Task: estimate the DFT (PBEsol) result for Mn2CuAgIn8 [P422].
Answer: net magnetic moment per f.u. 0.06 Bohr magnetons

Q: What does hybrid DFT (HSE06) give for MnNbVO6 [P1, no. 1] (remark: another spin order may be lower)?
A: The net magnetic moment per f.u. is 5.00 Bohr magnetons.

Task: estimate the DFT (r2SCAN) result for FeCo2Ir [P4/mmm].
Answer: net magnetic moment per f.u. 7.71 Bohr magnetons

Q: What does r2SCAN+rVV10 give for Ba5O3I4 [Imm2]?
A: The net magnetic moment per f.u. is 0.00 Bohr magnetons.

Task: estimate the DFT (r2SCAN) result for WMn4Ge4 [I4/m, no. 87].
Answer: net magnetic moment per f.u. 0.00 Bohr magnetons

Q: What does DFT (r2SCAN) give for double perovskite Ba2MgUO6?
A: The net magnetic moment per f.u. is 0.00 Bohr magnetons.

Task: estimate the PBE+U result for Cr3MnP4O16 [Pm, no. 6].
Answer: net magnetic moment per f.u. 13.01 Bohr magnetons

Task: estimate the DFT (r2SCAN) result for Tc9Al8Ge10 [I4mm, no. 107].
Answer: net magnetic moment per f.u. 0.00 Bohr magnetons

Task: estimate the DFT (r2SCAN) result for CrCo2Ge [P4/mmm].
Answer: net magnetic moment per f.u. 4.01 Bohr magnetons

Task: estimate the hybrid DFT (HSE06) result for BaLu2HfO6 [R3, no. 146].
Answer: net magnetic moment per f.u. 0.00 Bohr magnetons

Task: estimate the r2SCAN0 result for Ba2EuSbO6 [Fm-3m].
Answer: net magnetic moment per f.u. 6.0 Bohr magnetons

Task: estimate the BEEF-vdW result for ZrMn6AlSn5 [P-6m2, no. 187] (remark: other calculations of this phase find no net moment).
Answer: net magnetic moment per f.u. 13.99 Bohr magnetons

Task: estimate the DFT (r2SCAN) result for Tb2SeS3 [Cc, no. 9] (remark: 4f moments left out).
Answer: net magnetic moment per f.u. 0.00 Bohr magnetons

Task: estimate the DFT (r2SCAN) result for Co7Ni3 [C2/m, no. 12] (remark: another spin order may be lower).
Answer: net magnetic moment per f.u. 14.77 Bohr magnetons

Q: What does DFT (r2SCAN) give for Na3Pt4Ga7 [Immm, no. 71]?
A: The net magnetic moment per f.u. is 0.00 Bohr magnetons.

Q: What does DFT (r2SCAN) give for AgBr2Cl [P2_1/m, no. 11]?
A: The net magnetic moment per f.u. is 0.00 Bohr magnetons.

Task: estimate the r2SCANh result for thiospinel CoRh2S4 [Fd-3m].
Answer: net magnetic moment per f.u. 0.00 Bohr magnetons

Q: What does PBE+U give for RbGdPdO3 [C2/m, no. 12] (remark: other calculations of this phase find no net moment)?
A: The net magnetic moment per f.u. is 7.00 Bohr magnetons.

Task: estimate the vdW-DF2 result for RhCo6Pd [P-6m2, no. 187].
Answer: net magnetic moment per f.u. 11.23 Bohr magnetons

Task: estimate the r2SCAN+rVV10 result for Mg7MoSn8Sb16 [P-4, no. 81].
Answer: net magnetic moment per f.u. 0.00 Bohr magnetons

Task: estimate the DFT (r2SCAN) result for PbSnSe4 [P4_122, no. 91].
Answer: net magnetic moment per f.u. 0.00 Bohr magnetons

Q: What does DFT (r2SCAN) give for RbCd4S4Br [P3m1, no. 156]?
A: The net magnetic moment per f.u. is 0.00 Bohr magnetons.

Task: estimate the DFT (r2SCAN) result for MnIr3Sn2 [C2/m].
Answer: net magnetic moment per f.u. 0.00 Bohr magnetons

Q: What does DFT (r2SCAN) give for CoS [R3m, no. 160]?
A: The net magnetic moment per f.u. is 0.00 Bohr magnetons.